- Nb6FePt in Pm-3: r2SCAN+rVV10 V/N 16.9 A^3/atom
- tetragonal strontium niobium oxide Sr2NbO4 in I4/mmm: OFR2 V/N 14.4 A^3/atom